First-principles data

| Formula | Symmetry | Theory | Real part of the dielectric function at 633 nm | Imaginary part of the relative permittivity at 633 nm |
|---|---|---|---|---|
| BaNi2Ga | P63/mmc | r2SCAN | -1.3 | 12 |